Computed values

Q: What does r2SCAN+U give for CuMg6ZnO8 (space group P4/mmm)?
A: The Cu 3d electron count per atom (filled states) is 9.3, the barycentre of the filled part of the Cu 3d band referenced to the Fermi energy is -4.20 eV, the Zn 3d electron count per atom (filled states) is 9.9, the barycentre of the filled part of the Zn 3d band referenced to the Fermi energy is -6.34 eV, the O 2p electron count per atom (filled states) is 5.5 and the barycentre of the filled part of the O 2p band referenced to the Fermi energy is -4.11 eV.

Task: estimate the DFT (r2SCAN) result for germanium dioxide (GeO2) (space group R32, no. 155).
Answer: Ge 4s electron count per atom (filled states) 0.5, germanium 4s band centre (filled states only, valence band top at zero) -7.42 eV, Ge 4p electron count per atom (filled states) 0.9, germanium 4p band centre (filled states only, valence band top at zero) -3.88 eV, O 2p electron count per atom (filled states) 5.0 and oxygen 2p band centre (filled states only, valence band top at zero) -2.02 eV

Q: What does r2SCAN+U give for Co1 O8 Tc2 Tl1 (space group C2/m, no. 12)?
A: The Tc 4d electron count per atom (filled states) is 4.3, the barycentre of the filled part of the Tc 4d band referenced to the Fermi energy is -7.21 eV, the O 2p electron count per atom (filled states) is 4.7 and the barycentre of the filled part of the O 2p band referenced to the Fermi energy is -5.31 eV.

Task: estimate the r2SCAN+rVV10 result for Sr6AsS4 (space group Cmcm).
Answer: As 4s electron count per atom (filled states) 1.8, barycentre of the filled part of the As 4s band referenced to the Fermi energy -10.34 eV, As 4p electron count per atom (filled states) 4.9, barycentre of the filled part of the As 4p band referenced to the Fermi energy -2.28 eV, S 3p electron count per atom (filled states) 5.4 and barycentre of the filled part of the S 3p band referenced to the Fermi energy -4.16 eV

Task: estimate the DFT (r2SCAN) result for Ca1 Cu2 O20 Si8 (space group P-42_1c, no. 114).
Answer: Cu 3d electron count per atom (filled states) 9.0, copper 3d band centre (filled states only, valence band top at zero) -2.60 eV, Si 3p electron count per atom (filled states) 0.9, silicon 3p band centre (filled states only, valence band top at zero) -4.90 eV, O 2p electron count per atom (filled states) 5.2 and oxygen 2p band centre (filled states only, valence band top at zero) -2.98 eV

Q: What does DFT (r2SCAN) give for C1 Hf1 Sn1 Ti1 (space group P-3m1, no. 164)?
A: The Hf 5d electron count per atom (filled states) is 3.0, the Ti 3d electron count per atom (filled states) is 2.8, the barycentre of the filled part of the Ti 3d band referenced to the Fermi energy is -2.48 eV, the Sn 5s electron count per atom (filled states) is 1.4, the barycentre of the filled part of the Sn 5s band referenced to the Fermi energy is -7.80 eV and the Sn 5p electron count per atom (filled states) is 2.8.

Task: estimate the DFT (r2SCAN) result for Pd2 Sb1 Y5 (space group I4/mcm, no. 140).
Answer: Y 4d electron count per atom (filled states) 2.0, barycentre of the filled part of the Y 4d band referenced to the Fermi energy -1.85 eV, Pd 4d electron count per atom (filled states) 9.2, barycentre of the filled part of the Pd 4d band referenced to the Fermi energy -3.58 eV, Sb 5s electron count per atom (filled states) 1.5 and barycentre of the filled part of the Sb 5s band referenced to the Fermi energy -9.91 eV

Q: What does DFT (r2SCAN) give for Y6MgS8 (space group Fm-3m)?
A: The Y 4d electron count per atom (filled states) is 2.1, the S 3p electron count per atom (filled states) is 4.8 and the barycentre of the filled part of the S 3p band referenced to the Fermi energy is -4.95 eV.

Task: estimate the r2SCAN+rVV10 result for Ba2 Ge2 O1 Sc2 (space group I4/mmm, no. 139).
Answer: Ba 5p electron count per atom (filled states) 5.9, barycentre of the filled part of the Ba 5p band referenced to the Fermi energy -13.97 eV, Sc 3d electron count per atom (filled states) 1.6, barycentre of the filled part of the Sc 3d band referenced to the Fermi energy -2.76 eV, Ge 4s electron count per atom (filled states) 1.6 and barycentre of the filled part of the Ge 4s band referenced to the Fermi energy -8.01 eV

Task: estimate the r2SCAN+rVV10 result for As1 F3 Hg2 (space group P-1, no. 2).
Answer: Hg 5d electron count per atom (filled states) 10, mercury 5d band centre (filled states only, valence band top at zero) -6.10 eV, As 4s electron count per atom (filled states) 1.5, arsenic 4s band centre (filled states only, valence band top at zero) -9.45 eV, As 4p electron count per atom (filled states) 1.4 and arsenic 4p band centre (filled states only, valence band top at zero) -6.94 eV

Task: estimate the r2SCAN+U result for Ca2 Co1 F6 (space group P2_1/c, no. 14).
Answer: Co 3d electron count per atom (filled states) 7.2, cobalt 3d band centre (filled states only, valence band top at zero) -2.18 eV, F 2p electron count per atom (filled states) 5.8 and fluorine 2p band centre (filled states only, valence band top at zero) -3.72 eV

Q: What does r2SCAN+rVV10 give for Nb8 Pt1 S20 (space group C2/m, no. 12)?
A: The Pt 5d electron count per atom (filled states) is 8.5, the barycentre of the filled part of the Pt 5d band referenced to the Fermi energy is -3.54 eV, the Nb 4d electron count per atom (filled states) is 4.0, the S 3p electron count per atom (filled states) is 4.3 and the barycentre of the filled part of the S 3p band referenced to the Fermi energy is -3.55 eV.

Q: What does DFT (r2SCAN) give for Sr2AuUS5 (space group Cmc21)?
A: The Au 5d electron count per atom (filled states) is 9.5, the barycentre of the filled part of the Au 5d band referenced to the Fermi energy is -3.69 eV, the U 6d electron count per atom (filled states) is 2.6, the U 5f electron count per atom (filled states) is 2.8, the barycentre of the filled part of the U 5f band referenced to the Fermi energy is -1.21 eV and the S 3p electron count per atom (filled states) is 4.8.

Task: estimate the DFT (r2SCAN) result for Ge3 Ir1 La1 (space group I4mm, no. 107).
Answer: La 5d electron count per atom (filled states) 2.1, barycentre of the filled part of the La 5d band referenced to the Fermi energy -3.25 eV, La 4f electron count per atom (filled states) 0.2, barycentre of the filled part of the La 4f band referenced to the Fermi energy -1.83 eV, Ir 5d electron count per atom (filled states) 8.1 and barycentre of the filled part of the Ir 5d band referenced to the Fermi energy -3.41 eV

Q: What does DFT (r2SCAN) give for K3 Lu1 O7 Si2 (space group P6_3/mmc, no. 194)?
A: The Si 3p electron count per atom (filled states) is 0.9, the silicon 3p band centre (filled states only, valence band top at zero) is -3.80 eV, the O 2p electron count per atom (filled states) is 5.2 and the oxygen 2p band centre (filled states only, valence band top at zero) is -2.21 eV.

Task: estimate the DFT (r2SCAN) result for In1 Pt2 Ru1 Sn2 Y3 (space group Amm2, no. 38).
Answer: Sn 5p electron count per atom (filled states) 2.8 and barycentre of the filled part of the Sn 5p band referenced to the Fermi energy -2.94 eV

Task: estimate the DFT (r2SCAN) result for Ni2 Sc1 Sn2 Ti1 (space group R3m, no. 160).
Answer: Sn 5s electron count per atom (filled states) 1.4, barycentre of the filled part of the Sn 5s band referenced to the Fermi energy -7.48 eV, Sn 5p electron count per atom (filled states) 3.2 and barycentre of the filled part of the Sn 5p band referenced to the Fermi energy -2.37 eV

Q: What does r2SCAN+U+rVV10 give for I6 Mg2 Ni1 (space group P-31m, no. 162)?
A: The Ni 3d electron count per atom (filled states) is 8.5, the nickel 3d band centre (filled states only, valence band top at zero) is -3.58 eV, the I 5p electron count per atom (filled states) is 5.6 and the iodine 5p band centre (filled states only, valence band top at zero) is -1.65 eV.

Task: estimate the DFT (r2SCAN) result for Nb1 Ta6 Ti1 (space group Amm2, no. 38).
Answer: Ti 3d electron count per atom (filled states) 2.8, barycentre of the filled part of the Ti 3d band referenced to the Fermi energy -1.18 eV, Ta 5d electron count per atom (filled states) 4.0, barycentre of the filled part of the Ta 5d band referenced to the Fermi energy -1.71 eV, Nb 4d electron count per atom (filled states) 4.4 and barycentre of the filled part of the Nb 4d band referenced to the Fermi energy -1.67 eV

Q: What does DFT (r2SCAN) give for Co1 Ni3 S2 Se2 (space group Cmm2, no. 35)?
A: The S 3p electron count per atom (filled states) is 4.6 and the barycentre of the filled part of the S 3p band referenced to the Fermi energy is -4.84 eV.

Task: estimate the DFT (r2SCAN) result for Ag2 Ba1 Zn1 (space group R-3m, no. 166).
Answer: Ba 5p electron count per atom (filled states) 6.0, barycentre of the filled part of the Ba 5p band referenced to the Fermi energy -14.34 eV, Ag 4d electron count per atom (filled states) 9.9, barycentre of the filled part of the Ag 4d band referenced to the Fermi energy -5.15 eV, Zn 3d electron count per atom (filled states) 10 and barycentre of the filled part of the Zn 3d band referenced to the Fermi energy -7.58 eV

Q: What does r2SCAN+rVV10 give for CeAgSb2 (space group P4/nmm)?
A: The Sb 5s electron count per atom (filled states) is 1.6, the barycentre of the filled part of the Sb 5s band referenced to the Fermi energy is -9.23 eV, the Sb 5p electron count per atom (filled states) is 3.5 and the barycentre of the filled part of the Sb 5p band referenced to the Fermi energy is -2.58 eV.

Q: What does r2SCAN+rVV10 give for Na1 Se6 Th2 Tl3 (space group C2/m, no. 12)?
A: The Se 4p electron count per atom (filled states) is 4.6 and the selenium 4p band centre (filled states only, valence band top at zero) is -2.08 eV.

Q: What does r2SCAN+U+rVV10 give for Br5 Cd1 In1 Mn1 (space group C2/c, no. 15)?
A: The Cd 4d electron count per atom (filled states) is 10, the cadmium 4d band centre (filled states only, valence band top at zero) is -7.95 eV, the Mn 3d electron count per atom (filled states) is 5.2, the manganese 3d band centre (filled states only, valence band top at zero) is -3.53 eV, the In 5s electron count per atom (filled states) is 2.0 and the indium 5s band centre (filled states only, valence band top at zero) is -2.06 eV.